Simulation summary

According to r2SCAN+rVV10, C14H26N2O10 (space group P1) has an energy above the convex hull of 146 meV per atom, a cohesive energy of the solid of 4.50 eV/atom and a calculated density of 1.53 g/cc.